* monoclinic MnAu6Li in C2/m: WC net moment 0.55 μB per atom